Compound  Symmetry  Theory  VLT (10 nm film) [%]  Spectral width of the hyperbolic regime [eV]  Interband ε$_{2}$ averaged over 800–2500 nm
CaAg8  I4/mmm  r2SCAN  46  0.00  32
Ga1 Sr2 Zn3  Fmmm  r2SCAN  55  0.00  34
Au1 Ba2 Ca1 Sr1  P4/mmm  r2SCAN  58  0.00  28
Al1 Au2 Cd1 Li4  P$\bar{4}$m2  r2SCAN  49  0.00  40